Computed values

compound  symmetry  theory  result
tetragonal CsAcF₄  P4/mmm  r²SCAN  E_above_hull 25 meV/atom; cohesion energy 5.29 eV per atom; ρ_calc 5.71 g cm⁻³; E_form (SOC) -3.997 eV per atom
hexagonal SrBi₂O₆  P6₃/mcm  r²SCAN  E_above_hull 31 meV/atom; cohesion energy 4.08 eV per atom; ρ_calc 6.85 g cm⁻³; E_form (SOC) -1.382 eV per atom
orthorhombic CsTl₂AgTe₂  Pmc2₁  r²SCAN+rVV10  E_above_hull 44 meV/atom; cohesion energy 2.79 eV per atom; ρ_calc 6.94 g cm⁻³; E_form (SOC) -0.481 eV per atom
monoclinic NH₄PO₂N₂H₄  P2₁/c  r²SCAN+rVV10  E_above_hull 0.0 meV/atom; cohesion energy 3.85 eV per atom; ρ_calc 1.60 g cm⁻³
monoclinic Cs₃Tl₃CuBr₈  C2/m  r²SCAN+rVV10  E_above_hull 100 meV/atom; cohesion energy 2.90 eV per atom; ρ_calc 4.62 g cm⁻³; E_form (SOC) -1.168 eV per atom
monoclinic PuO₂(SeO₃)  P2₁/m  r²SCAN+rVV10  E_above_hull 0.0 meV/atom; cohesion energy 4.91 eV per atom; ρ_calc 6.53 g cm⁻³; E_form (SOC) -1.997 eV per atom
rhombohedral ThHTeBr  R3m  r²SCAN+rVV10  E_above_hull 0.0 meV/atom; cohesion energy 4.57 eV per atom; ρ_calc 6.94 g cm⁻³; E_form (SOC) -1.398 eV per atom
rhombohedral NaAg₂PuBr₆  R3̄  r²SCAN+rVV10  E_above_hull 28 meV/atom; cohesion energy 3.29 eV per atom; ρ_calc 5.48 g cm⁻³; E_form (SOC) -1.265 eV per atom